Calculations on Bi4N3PSr12 in Im-3m with r2SCAN shifted to the HSE06 gap + spin-orbit coupling yield an absorption coefficient at 589 nm from direct transitions of 21 per μm and an ideal solar cell efficiency η (thickness L = 0.5 μm, direct absorption) of 16.1 %.

Calculations on pyrite-type MgTe2 with r2SCAN+rVV10 shifted to the HSE06 gap yield an absorption coefficient at 589 nm from direct transitions of 0.010 per μm and an ideal solar cell efficiency η (thickness L = 0.5 μm, direct absorption) of 12.0 %.